hexagonal Zr₃Ti₂Si₃ (space group P6₃/mcm, hexagonal) by GGA-PBEsol => mass density 5.52 g cm⁻³, decomposition energy ΔE_d (compound minus competing phases) -6 meV/atom, DOS at E_F 0.45 per eV per atom